First-principles data

Hf2AsP in P63/mmc, hexagonal by DFT-r2SCAN => ħω_max 50 meV
Pd7Ga3 in C2/m by DFT-r2SCAN => ħω_max 29 meV
AgCd2InS4 in I-42m, tetragonal, negative charge carriers (e⁻) by PBEsol on HSE06 bands => ħω_max 41 meV
La3Mg3In8 in Immm, orthorhombic by DFT-r2SCAN => ħω_max 30 meV
VW2Mo in F-43m, cubic by PBEsol + spin-orbit coupling => ħω_max 36 meV
NiAsSe in P213, cubic by DFT-r2SCAN => ħω_max 30 meV
Ta8W in I4/mmm by DFT-r2SCAN => ħω_max 22 meV
Sn3GeO8 in Immm, orthorhombic, valence-band holes by PBEsol on HSE06 bands => ħω_max 98 meV
CaBe2Ge2-type NdNi2As2 by DFT-r2SCAN => ħω_max 32 meV
fcc scandium(II) hydride by DFT-r2SCAN => ħω_max 160 meV
Zr3ZnN in Cmcm, orthorhombic by DFT-r2SCAN => ħω_max 65 meV
Y3Cu4Si4 in Immm by DFT-r2SCAN => ħω_max 50 meV
LaMg2 in P63/mmc, hexagonal by DFT-r2SCAN => ħω_max 35 meV
SO3 (sulfuric anhydride) in P21/c, monoclinic, valence-band holes by PBEsol on HSE06 bands (remark: At their thermal speed the carriers would travel less than 0.5 nm between collisions, so transport in bands, which the calculation assumes, doesn't hold) => ħω_max 188 meV
Sm2InGe2 in P4/mbm, tetragonal by DFT-r2SCAN => ħω_max 28 meV
Ti2MnPt in P4/mmm, tetragonal by PBEsol + spin-orbit coupling => ħω_max 43 meV
MoP (molybdenum monophosphide) in Pnma, orthorhombic by DFT-r2SCAN => ħω_max 51 meV
Ti3GeO in Cmcm, orthorhombic by DFT-r2SCAN => ħω_max 64 meV
TmAu3Al7 in R-3c, rhombohedral by DFT-r2SCAN => ħω_max 46 meV